CuTlSe2 [I-42d] | PBEsol | unit-cell volume (Z = 4): 402.8 Å³
Ti$_{4}$Rh$_{4}$As$_{3}$P [Pm, monoclinic] | r2SCAN | cell volume: 175.6 Å³ | number of formula units Z: 1
SrCd2Sn2 [I4/mmm] | LDA | unit-cell volume: 266.3 Å³ | number of formula units Z: 2
dilithium peroxide [P4$_{2}$/mmc, tetragonal] | MACE-MPA-0 (machine-learned potential) | unit cell volume: 45.03 Å³ | number of atoms in the cell: 4 | volume per atom: 11.26 Å³
arsenic(II) sulfide [Fm$\bar{3}$m, cubic] | r²SCAN+D3(BJ) | unit cell volume (8 atoms): 147.6 Å³
FeNi4 [C2/m] | PBE | volume of the conventional unit cell (Z = 2): 110.5 Å³
Co$_{3}$Al$_{2}$Si$_{3}$O$_{12}$ [Ia$\bar{3}$d, cubic] | vdW-DF-cx | volume of the conventional unit cell: 1501 Å³ | number of formula units Z: 8
Ba$_{2}$La$_{2}$Cu$_{2}$Fe$_{2}$O$_{11}$ [P4mm, tetragonal] | r²SCAN+U | unit-cell volume (19 atoms): 242.4 Å³
Ca$_{2}$Os$_{2}$Si$_{2}$C [C2/m, monoclinic] | PET-OMat-S (machine-learned potential) | volume of the unit cell (Z = 2): 246.1 Å³
CaPbCl$_{4}$ [C2/m, monoclinic] | LDA | unit cell volume: 321.9 Å³ | number of atoms in the cell: 12
RbSnClF2 [Cmc21] | HSE06 | unit cell volume: 573.8 Å³ | number of formula units Z: 4
BeZn$_{4}$SeTe$_{4}$ [Imm2, orthorhombic] | PET-OMat-S+D3(BJ) (machine-learned potential) | conventional cell volume (20 atoms): 514.5 Å³
ScV$_{2}$N$_{2}$Br [P$\bar{6}$m2, hexagonal] | PW91 | conventional cell volume: 79.23 Å³ | number of formula units Z: 1 | volume per atom: 13.21 Å³
Sr2Cu2Ga3 [C2/m] | r2SCAN | unit cell volume: 294.7 Å³ | number of atoms in the cell: 14 | volume per atom: 21.05 Å³
Ca$_{3}$SnTe$_{5}$ [I$\bar{4}$m2, tetragonal] | r2SCAN | unit-cell volume: 644.4 Å³ | number of atoms in the cell: 18 | volume per atom: 35.80 Å³
WPdSi [Pnma] | r2SCAN (remark: doubtful: it relaxed to a cell whose proportions differ from the given one's by over 8%) | unit cell volume: 174.2 Å³ | number of atoms in the cell: 12 | volume per atom: 14.52 Å³